When SiTe₂ (silicon ditelluride) (I-42d, no. 122) is calculated with r²SCAN with spin–orbit coupling (remark: The undoped crystal's own electrons and holes change the coefficient by 10 μV/K or more up to 10¹⁸ per cm³ at 900 K, and the second set's often at heavier doping and lower temperature too. Those values hang on the gap, and on giving electrons and holes the same relaxation time. r2SCAN usually makes a gap too narrow. HSE06 gives these bands a gap of 1.35 eV), the undoped Seebeck coefficient (600 K) is -97 μV/K and the undoped Seebeck coefficient (900 K) is -122 μV/K. We ran r²SCAN shifted to the HSE06 gap on K₂Ge₄O₇ (P-3m1, no. 164) and found that its refractive index at 589 nm (across c) is 1.85 and its refractive index at 589 nm (along c) is 1.79. When KFe₂Te₂ (Cmmm, no. 65) is calculated with DFT-r2SCAN (remark: the magnetic order is undecided), the largest atomic moment is 3.09 μB and the magnetisation is 0.00 T. We ran DFT-r2SCAN on RhTe₂ (rhodium ditelluride) (Pa-3, no. 205) and found that its absorption of a small sphere in water (400 to 700 nm) is 9.5 μm²/μm³ and its absorption of a small sphere in water (700 to 1350 nm) is 7.0 μm²/μm³. We ran DFT-HSE06 on C₁₈H₂₂N₈O₂S₂ (P-1, no. 2) and found that its computed band gap is 4.19 eV. When LaAuZn₂Ga (I4mm, no. 107) is calculated with DFT-PBEsol, the lowest optical phonon at the zone centre (negative if imaginary) is 52.69 cm⁻¹. When SrNi₂As₂ (I4/mmm, no. 139) is calculated with r²SCAN+rVV10, the formation energy is -0.74 eV per atom. When C₆H₁₅N₃O₇ (P2₁, no. 4) (pressurized to 2 GPa) is calculated with HSE06+D3(BJ), the computed band gap is 5.46 eV. When C₂H₈NO₆P (P2₁/c, no. 14) is calculated with r²SCAN+rVV10, the electrons per atom (filled shells, O 2p) is 4.9, the band centre from the valence band top (filled shells, O 2p) is -2.89 eV, the electrons per atom (filled shells, N 2p) is 3.9 and the band centre from the valence band top (filled shells, N 2p) is -6.52 eV. When ZnGeAsP (I2₁2₁2₁, no. 24) is calculated with DFT-r2SCAN, the rms displacement along one axis (As, 0 K) is 4.0 pm and the rms displacement along one axis (As, 300 K) is 8.3 pm. We ran DFT-HSE06 on Pb₂CdO₂Cl₂ (C2/m, no. 12) and found that its electronic permittivity is 4.34, its refractive index is 2.08, its birefringence is 0.093, its reflectance below the gap is 0.123 and its electronic polarisability is 18.8 Å³ per formula unit. We ran r²SCAN+U on ZnFeRhO4 (Imma) (at 600 K) and found that its frequency below which heat is carried (50%) is 66 cm-1 and its frequency below which heat is carried (90%) is 189 cm-1.